Simulation summary

tetragonal YCoNiGe$_2$ (I$\bar{4}$m2) was studied in r2SCAN meta-GGA, where its magnetization equals 0.21 T and its spin polarization at E$_F$ equals 2 %.

K2MnCl2F4 (I4/mmm) was studied in r2SCAN+U, where its magnetization equals 0.18 T.

trigonal K$_3$MgPu$_2$O$_9$ (P$\bar{3}$m1) was studied in r2SCAN meta-GGA, where its magnetization equals 0.055 T.

orthorhombic Sc$_3$Cu (Cmcm) was studied in r2SCAN meta-GGA, where its magnetization equals 0.17 T and its spin polarization at E$_F$ equals 26 %.

monoclinic Fr$_2$NaVF$_6$ (C2/m) was studied in r2SCAN+U, where its magnetization equals 0.13 T.

monoclinic K$_3$La$_2$CeO$_6$ (C2/m) was studied in r2SCAN+U, where its magnetization equals 0.053 T.

hexagonal Fr$_3$V$_2$Br$_9$ (P6$_3$/mmc) was studied in r2SCAN+U+rVV10, where its magnetization equals 0.099 T.

Within r2SCAN+U, triclinic Na$_4$PuO$_4$(OH)$_3$·2H$_2$O (P$\bar{1}$) is found to have a magnetization of 0.051 T.

Within r2SCAN+U, CaLa2VO6 (P21/c) is found to have a magnetization of 0.087 T.

tetragonal NbNi$_{14}$Sn (P4/mmm) was studied in r2SCAN meta-GGA, where its magnetization equals 0.40 T and its spin polarization at E$_F$ equals -61 %.

cubic YFe$_4$Ga (F$\bar{4}$3m) was studied in r2SCAN meta-GGA, where its magnetization equals 1.25 T and its spin polarization at E$_F$ equals -31 %.

Within r2SCAN meta-GGA, orthorhombic Sr$_2$VS$_4$ (Pnma) is found to have a magnetization of 0.067 T and a spin polarization at E$_F$ of 100 %.